{"formula": "film of Pb(001) on Pt-terminated PtCoO2(0001)", "xc": "r2SCAN+rVV10", "interfacial distance [angstrom]": 2.22}